We ran r2SCAN on Mg$_{4}$Ir$_{2}$In$_{5}$ (P2/m) and found that its Ir 5d contribution to N(E$_{F}$) in states per eV per Ir atom is 0.44, its In 5s contribution to N(E$_{F}$) in states per eV per In atom is 0.078 and its In 5p contribution to N(E$_{F}$) in states per eV per In atom is 0.42.
When CsRbLiAlH$_{6}$ (P3m1) is calculated with PBEsol, the low-frequency dielectric constant is 8.0.
When Ba$_{2}$CuUS$_{5}$ (Cmc2$_{1}$) is calculated with r2SCAN+rVV10 shifted to the HSE06 gap, the refractive index n (λ → ∞) is 2.56, the ε$_{inf}$ is 6.57, the refractive index at a wavelength of 589 nm is 2.71, the static electronic birefringence is 0.275, the double refraction for 589 nm light is 0.335 and the photon energy at which the direct absorption coefficient reaches 1 μm⁻¹ is 1.18 eV.
When (C6H8N4)I2 (C2/m) is calculated with r2SCAN+rVV10, the effective mass of holes in the b direction is 6.6 mₑ, the m*$_{h}$ (16° off [101]) is 8.5 mₑ and the hole effective mass at 20° from the c axis is 13 mₑ.
We ran r2SCAN+rVV10 on a (10$\bar{1}$4)-oriented TlPrTe$_{2}$ surface (R$\bar{3}$m) and found that its γ$_{surf}$ is 0.41 J/m^2.
We ran r2SCAN on AlCr$_{4}$S$_{8}$ (F$\bar{4}$3m) (calculated at 600 K) and found that its percentage ratio of third-order to harmonic forces under classical thermal sampling is 25, its Γ$_{4ph}$ as a percentage of Γ$_{total}$ for heat-carrying phonons is 18 and its percentage contribution of tunneling to thermal conductivity is 8.
When NbCo$_{6}$Ga$_{5}$ (Cmmm) is calculated with r2SCAN (remark: metallic, and in good metals electrons carry most of the heat), the Pugh's ductility index (B/G) is 2.06, the compressional wave velocity is 5.73 km/s, the transverse sound velocity is 3.11 km/s, the average sound velocity is 3.47 km/s, the Debye temperature is 449 K and the κ$_{L}$,min is 1.3 W m⁻¹ K⁻¹.
We ran r2SCAN on PaTa$_{2}$B$_{3}$O$_{12}$ (C2/c) and found that its bulk modulus is 267 GPa.
We ran HSE06 on SnSi$_{6}$C (P$\bar{4}$2m) (+2.4% (001) biaxial strain) and found that its strain energy E$_{s}$ is 11.57 meV atom⁻¹ and its average in-plane stress (tensile positive) is 4.199 GPa.
We ran r2SCAN+rVV10 on orthorhombic perovskite KNbO$_{3}$(010) with a cubic BaSnO$_{3}$(110) overlayer, fit 2 and found that its ideal work of separation is 2.97 J/m^2, its closest atomic contact across the interface is 2.02 angstrom and its interface dipole is 0.156 eV.
When Ca$_{5}$Zn$_{3}$ (I4/mcm) is calculated with r2SCAN, the J$_{s}$ is 0.020 T and the spin polarisation P(E$_{F}$) is 5 %.
We ran r2SCAN+rVV10 on Cu$_{2}$SiTe$_{3}$ (Cc) and found that its formation enthalpy is -0.09 eV atom⁻¹.
When a Sr atom occupying an Ag lattice site in Ag$_{2}$CdSnSeS$_{3}$ (Cm) (growth conditions most conducive to defect formation) is calculated with r2SCAN+rVV10 with HSE06 band edges, the formation energy (charge +1, Fermi level at VBM) is 0.54 eV, the formation energy (charge 0, Fermi level at VBM) is 1.65 eV and the formation energy (charge -1, Fermi level at VBM) is 3.23 eV.
When p-type conduction in hexagonal CdSe is calculated with HSE06 + spin-orbit coupling, the S at carrier concentration 1e+18 cm⁻³ and T = 600 K is 603 μV K⁻¹, the S at carrier concentration 1e+19 cm⁻³ and T = 600 K is 406 μV K⁻¹, the S at carrier concentration 1e+20 cm⁻³ and T = 600 K is 216 μV K⁻¹ and the S at carrier concentration 1e+21 cm⁻³ and T = 600 K is 81 μV K⁻¹.
We ran r2SCAN shifted to the HSE06 gap on CsMgCoH6 (P312) and found that its ordinary refractive index at 589 nm is 1.81 and its refractive index along the c axis at 589 nm is 1.80.
When MgZn$_{2}$O$_{3}$ (Imm2) is calculated with PBEsol, the atomic volume is 11.8 Å^3/atom.